First-principles data

| formula | symmetry | theory | result |
|---|---|---|---|
| NaHg2AlS4 | I-42m | GGA-PBEsol | cell volume 382.7 Å³; number of formula units Z 2; volume per atom 23.92 Å³ |
| AgAuTcI6 | R3 | r2SCAN+rVV10 | unit cell volume (hexagonal axes) 888.8 Å³; number of atoms in the cell 27 |